DFT results

When GaHf₂Sb₃ (P-4m2, no. 115) is calculated with TPSS, the unit cell volume is 131.9 Å³ and the number of atoms in the cell is 6. When Bi₆As₁₀O₂₃ (P1, no. 1) is calculated with r2SCAN meta-GGA, the conventional cell volume (Z = 1) is 633.8 Å³ and the volume per atom is 16.25 Å³.